Calculated properties

At the r²SCAN level, VGe2 (P6222) shows a width of the magnon spectrum of 113 meV.
According to r²SCAN, TaCoRu2 (P4/mmm) (remark: With all its spins parallel, the crystal lies 26 meV per spin above this order in r2SCAN, which is far less than in the model. So its spins don't follow the model, and none of these values can be relied on) has a width of the magnon spectrum of 239 meV.
At the r²SCAN level, Bi2La3Ca (#115) shows a width of the magnon spectrum of 301 meV and a highest magnon speed of 46 km s⁻¹.